Computed values

r²SCAN+rVV10 shifted to the HSE06 gap predicts that CdInAsS (R3m) has a long-wavelength refractive index of 2.83, a high-frequency dielectric constant of 8.02, a n at 589 nm of 3.07, a zero-frequency electronic birefringence Δn(0) of 0.153, a birefringence (λ = 589 nm) of 0.118 and an absorption threshold for vertical transitions at α = 1 μm⁻¹ of 0.97 eV.

r²SCAN with HSE06 band edges gives titanium on the zirconium site in ordered Zr0.75Ti0.25O2 (No. 121) (Wyckoff 4d, x = 0, y = 0.5, z = 0.25) (remark: further charges may be stable) a zero-phonon line for hole capture in charge state -1 of 4.25 eV, a d_FC (hole capture, initial charge state -1) of 0.90 eV, an average phonon energy ⟨ħω⟩ for hole trapping at a defect of charge -1 of 74 meV, a lower-bound Huang-Rhys factor for capture of a hole by the defect with charge -1 of 12.1, a classical barrier for nonradiative hole capture in charge state -1 of 3.11 eV and a photoluminescence peak energy for radiative recombination of a valence-band hole with the defect in charge state -1 of 3.35 eV.

DFT-PBEsol predicts that PuCoC2 (No. 38) has a cell volume per atom of 11.7 Å^3/atom.

DFT (r2SCAN) predicts that Zr4Rh3Ir (No. 139) has a 4d orbital population per Zr atom (occupied states) of 2.9, a barycentre of the filled part of the Zr 4d band referenced to the Fermi energy of -3.15 eV, a 4d orbital population per Rh atom (occupied states) of 8.3, a barycentre of the filled part of the Rh 4d band referenced to the Fermi energy of -3.20 eV, a 5d orbital population per Ir atom (occupied states) of 8.0 and a barycentre of the filled part of the Ir 5d band referenced to the Fermi energy of -3.61 eV.